Computed values

AgCrO4 (space group P21/c) was studied in r2SCAN meta-GGA, where its E_hull equals 61 meV atom⁻¹, its cohesive energy Ec equals 4.16 eV per atom and its ρ_calc equals 4.35 g/cc. Ir2Cu (space group P-3m1) was studied in r2SCAN meta-GGA, where its resistivity–mean free path product along the worst axis equals 6.52 ×10⁻¹⁶ Ω m². Within DFT-LDA, ordered AlP0.625As0.375 (space group Pm) (remark: doubtful: it includes the strain energy of another functional's geometry) is found to have a total energy minus that of the Amm2 configuration in which 38% of pairs are unlike of -0.355 meV atom⁻¹. Within r2SCAN meta-GGA, a neutral Sb vacancy (next to 2 Al and 2 Ga) in Ga2AlSb3 (space group Cm) (36-atom cell, from the pure elements) (remark: doubtful) is found to have a ΔEf of 3.42 eV.